1. Y3O3Te (R-3): r²SCAN E_hull 107 meV atom⁻¹, cohesive energy Ec 6.45 eV atom⁻¹, mass per unit volume 5.34 g/cm^3, heat of formation with spin-orbit effects included -3.137 eV atom⁻¹
2. Ba3MnPu2O9 (P-3m1): r2SCAN+U E_hull 28 meV atom⁻¹, mass per unit volume 7.85 g/cm^3, heat of formation with spin-orbit effects included -3.162 eV atom⁻¹
3. Fr2RbLaF6 (Fm-3m): r²SCAN E_hull 32 meV atom⁻¹, mass per unit volume 5.24 g/cm^3, heat of formation with spin-orbit effects included -3.476 eV atom⁻¹
4. MnSn2(BO3)2 (C2/m): r2SCAN+U+rVV10 E_hull 156 meV atom⁻¹, mass per unit volume 4.71 g/cm^3, heat of formation with spin-orbit effects included -2.004 eV atom⁻¹